Computed values

| Crystal | Space group | Case | Method | Result |
|---|---|---|---|---|
| ordered HfGa1.5Al0.5 | Cmmm | - | r2SCAN meta-GGA | stiffness matrix element C44 66.4 GPa; stiffness matrix element C55 92.0 GPa; stiffness matrix element C66 74.7 GPa |
| Zn3MnSe4 | P-43m | temperature: 300 K | r2SCAN meta-GGA | cubic-to-harmonic force ratio in percent at classical thermal displacements 20; Γ_4ph as a percentage of Γ_total for heat-carrying phonons 9; Wigner coherence term as a percentage of total κL 2 |
| SrMoF6 | P312 | - | BLYP | largest local magnetic moment (spin contribution) 1.064 μB |
| Fr2NaPuCl6 | Fm-3m | - | HSE06 hybrid DFT | calculated direct band gap 3.77 eV |